DFT results

compound; space group; functional; result
germanium monosulfide; R3m, No. 160; PBE; conventional cell volume (hexagonal axes, 6 atoms) 126.2 Å³
KLiTlSb; R3m, No. 160; HSE06; "conventional cell volume (hexagonal axes) 395.3 Å³; number of formula units Z 3"
KNaLi₂Be₄Sb₂P₂; Cm, No. 8; PET-OMAD-S (machine-learned potential); "conventional cell volume 439.4 Å³; number of formula units Z 2"
Ga₃Mo₄Se₁₀S; P321, No. 150; r2SCAN+rVV10; "conventional cell volume 804.6 Å³; number of atoms in the cell 36; volume per atom 22.35 Å³"
strontium zirconate; R-3, No. 148; HSE06; "conventional cell volume (hexagonal axes) 447.6 Å³; number of atoms in the cell 30"
aluminum monoxycarbide; P-6m2, No. 187; LDA; conventional cell volume (Z = 1) 41.14 Å³
gallium nitride; P4₂/mnm, No. 136; r2SCAN; "conventional cell volume 95.12 Å³; number of atoms in the cell 8; volume per atom 11.89 Å³"
wurtzite CdSe; P63mc; bond-order (force field); conventional cell volume (4 atoms) 110.5 Å³
CoPt₂Ni; Pmmm, No. 47; EAM (force field); "conventional cell volume 51.00 Å³; number of formula units Z 1"
silica; P2₁, No. 4; Tersoff (force field); "conventional cell volume 188.5 Å³; number of atoms in the cell 12"
CsKPdGe2; P-6m2; r2SCAN; "conventional cell volume 212.4 Å³; number of atoms in the cell 5"
LiNi₂Ga; I4/mmm, No. 139; PBE; "conventional cell volume (8 atoms) 92.64 Å³; volume per atom 11.58 Å³"